Computed values

SnNbS2 in P-6m2; r2SCAN; mean Bader basin volume (Sn): 25.3 Å³; mean Bader basin volume (Nb): 13.2 Å³; mean Bader basin volume (S): 21.4 Å³
AuKTe3 in C2/c, monoclinic; r²SCAN+rVV10; mean Bader basin volume (K): 22.4 Å³; mean Bader basin volume (Au): 29.1 Å³; mean Bader basin volume (Te): 39.2 Å³
ZnCu3 in I4/mmm, tetragonal; r2SCAN; mean Bader basin volume (Cu): 12.0 Å³; mean Bader basin volume (Zn): 11.7 Å³
Ga4PtRh3 in I4/mmm, tetragonal; r2SCAN; mean Bader basin volume (Rh): 16.3 Å³; mean Bader basin volume (Pt): 18.7 Å³; mean Bader basin volume (Ga): 10.9 Å³
MnCmOTe2 in C2/m, monoclinic; r2SCAN; mean Bader basin volume (Mn): 12.3 Å³; mean Bader basin volume (Cm): 19.5 Å³; mean Bader basin volume (O): 12.7 Å³; mean Bader basin volume (Te): 34.9 Å³
EuY3P4O16 in Cm, monoclinic; r2SCAN; mean Bader basin volume (Eu): 14.0 Å³; mean Bader basin volume (Y): 11.8 Å³; mean Bader basin volume (P): 2.7 Å³; mean Bader basin volume (O): 14.4 Å³
CrMo3B4 in Imm2, orthorhombic; r2SCAN; mean Bader basin volume (Mo): 12.5 Å³; mean Bader basin volume (Cr): 9.1 Å³; mean Bader basin volume (B): 8.2 Å³
ZnPt5V4 in P4/mmm, tetragonal; r2SCAN; mean Bader basin volume (V): 9.8 Å³; mean Bader basin volume (Pt): 18.5 Å³; mean Bader basin volume (Zn): 10.6 Å³
RuNiFeNb in Pmmm, orthorhombic; r2SCAN; mean Bader basin volume (Nb): 12.6 Å³; mean Bader basin volume (Fe): 11.6 Å³; mean Bader basin volume (Ni): 12.6 Å³; mean Bader basin volume (Ru): 16.6 Å³
TlHS4 in P-1; r²SCAN+rVV10; mean Bader basin volume (Tl): 31.3 Å³; mean Bader basin volume (H): 5.5 Å³; mean Bader basin volume (S): 26.8 Å³
C12H20 in P-1, triclinic; r²SCAN+rVV10; mean Bader basin volume (C): 8.4 Å³; mean Bader basin volume (H): 6.4 Å³
CuPd8Ca3 in R3m, rhombohedral; r2SCAN; mean Bader basin volume (Ca): 13.2 Å³; mean Bader basin volume (Pd): 20.1 Å³; mean Bader basin volume (Cu): 16.7 Å³
Sc2ZrIn3 in P4/mmm; r2SCAN; mean Bader basin volume (Sc): 13.8 Å³; mean Bader basin volume (Zr): 18.6 Å³; mean Bader basin volume (In): 28.8 Å³
Sb3Te2S2 in C2/m, monoclinic; r²SCAN+rVV10; mean Bader basin volume (Sb): 24.1 Å³; mean Bader basin volume (Te): 38.4 Å³; mean Bader basin volume (S): 28.3 Å³
ScK2Si4O10F in I4/m, tetragonal; r2SCAN; mean Bader basin volume (K): 19.8 Å³; mean Bader basin volume (Sc): 8.2 Å³; mean Bader basin volume (Si): 2.8 Å³; mean Bader basin volume (O): 18.0 Å³; mean Bader basin volume (F): 14.9 Å³
Rb4NaPa3Te8 in R-3m; r²SCAN+rVV10; mean Bader basin volume (Rb): 30.0 Å³; mean Bader basin volume (Na): 10.1 Å³; mean Bader basin volume (Pa): 24.3 Å³; mean Bader basin volume (Te): 51.1 Å³
Np3AgLi4Se8 in R-3m, rhombohedral; r2SCAN; mean Bader basin volume (Li): 4.1 Å³; mean Bader basin volume (Ag): 19.9 Å³; mean Bader basin volume (Np): 20.6 Å³; mean Bader basin volume (Se): 34.5 Å³
Ti8C3P2N3 in P-3m1, trigonal; r2SCAN; mean Bader basin volume (Ti): 8.2 Å³; mean Bader basin volume (C): 12.7 Å³; mean Bader basin volume (P): 18.6 Å³; mean Bader basin volume (N): 11.8 Å³
LiVS2 in P-3m1; r2SCAN; mean Bader basin volume (Li): 3.5 Å³; mean Bader basin volume (V): 9.5 Å³; mean Bader basin volume (S): 25.0 Å³
GaRh2La2 in Cmce, orthorhombic; r2SCAN; mean Bader basin volume (La): 22.4 Å³; mean Bader basin volume (Rh): 23.1 Å³; mean Bader basin volume (Ga): 19.1 Å³
AuCa2N in R-3m, rhombohedral; r2SCAN; mean Bader basin volume (Ca): 13.2 Å³; mean Bader basin volume (Au): 33.7 Å³; mean Bader basin volume (N): 20.6 Å³
SnInAg in Ima2, orthorhombic; r2SCAN; mean Bader basin volume (Ag): 19.9 Å³; mean Bader basin volume (In): 23.1 Å³; mean Bader basin volume (Sn): 25.9 Å³
Sc2HfAuN in P4/mmm; r2SCAN; mean Bader basin volume (Sc): 10.7 Å³; mean Bader basin volume (Hf): 14.8 Å³; mean Bader basin volume (Au): 34.6 Å³; mean Bader basin volume (N): 12.8 Å³
In15Mg4La in P4/mmm, tetragonal; r2SCAN; mean Bader basin volume (La): 23.7 Å³; mean Bader basin volume (Mg): 8.4 Å³; mean Bader basin volume (In): 29.3 Å³
FeCuSb4 in P2/m; r2SCAN; mean Bader basin volume (Fe): 13.5 Å³; mean Bader basin volume (Cu): 14.7 Å³; mean Bader basin volume (Sb): 26.3 Å³
GaAgPd2Sc4 in R-3m, rhombohedral; r2SCAN; mean Bader basin volume (Sc): 11.5 Å³; mean Bader basin volume (Pd): 26.9 Å³; mean Bader basin volume (Ag): 25.3 Å³; mean Bader basin volume (Ga): 24.1 Å³
In2Ba8Ge in C2/m, monoclinic; r2SCAN; mean Bader basin volume (Ba): 38.8 Å³; mean Bader basin volume (In): 65.3 Å³; mean Bader basin volume (Ge): 57.5 Å³
CsDyCdTe3 in Cmcm; r²SCAN+rVV10; mean Bader basin volume (Cs): 39.2 Å³; mean Bader basin volume (Dy): 18.0 Å³; mean Bader basin volume (Cd): 22.1 Å³; mean Bader basin volume (Te): 47.1 Å³
Ag2Pd7Sr3 in R-3m, rhombohedral; r2SCAN; mean Bader basin volume (Sr): 18.1 Å³; mean Bader basin volume (Pd): 20.9 Å³; mean Bader basin volume (Ag): 18.9 Å³
Mn7PrO12 in C2/m, monoclinic; r²SCAN+U; mean Bader basin volume (Pr): 15.4 Å³; mean Bader basin volume (Mn): 8.2 Å³; mean Bader basin volume (O): 11.4 Å³
AgTi2C in P63/mmc, hexagonal; r2SCAN; mean Bader basin volume (Ti): 10.2 Å³; mean Bader basin volume (Ag): 23.0 Å³; mean Bader basin volume (C): 13.1 Å³
SnNb4C2As in P-6m2, hexagonal; r2SCAN; mean Bader basin volume (Nb): 13.2 Å³; mean Bader basin volume (Sn): 24.7 Å³; mean Bader basin volume (C): 11.8 Å³; mean Bader basin volume (As): 20.0 Å³